DFT results

alpha-ThSi2-type LaSi2 by r2SCAN -> volume 21.8 Å³/atom
rhombohedral CdMgO2 [#166] by r2SCAN -> magnetic moment per atom 0.00 μB per atom
Hg2Zn4S5Se [R3m] by HSE06 -> volume 22.4 Å³/atom
monoclinic Ga5ZnAg6 [#12], (010) surface plane, 13.1 Å thin film by HSE06 -> DOS near E_F (about ±0.2 eV) 0.279 states/eV per atom
rhombohedral PbBa4Cl10 [#166] by HSE06 -> theoretical minimum direct band gap 5.56 eV, theoretical band gap with SOC 4.52 eV, theoretical direct band gap with SOC 4.81 eV
trigonal MnAgNaTe2 [#156] by r²SCAN+rVV10 shifted to the HSE06 gap -> n_∞ 2.64, ε_inf 6.99, refractive index at 589 nm 2.99, birefringence in the long-wavelength limit 0.028, birefringence (λ = 589 nm) 0.114, photon energy at which the direct absorption coefficient reaches 1 μm⁻¹ 1.91 eV
monoclinic PtPdTe2 [#12] by PBEsol -> calculated density 10.89 g/cm3, average nearest-neighbor distance 2.780 Å, mean interatomic distance between palladium and its 8 nearest neighbouring atoms 2.809 Å, mean interatomic distance between platinum and its 8 nearest neighbouring atoms 2.780 Å
wolframite-type GaTaO4 [P2/c] by r2SCAN -> high-frequency edge of the phonon DOS 844 cm-1, phonon band center 388 cm-1, Debye temperature from the mean phonon frequency 744 K, largest gap in the phonon spectrum 0 cm-1, ZPE 72.2 meV per atom, mass-specific isochoric heat capacity at 298 K 0.351 kJ/(kg K)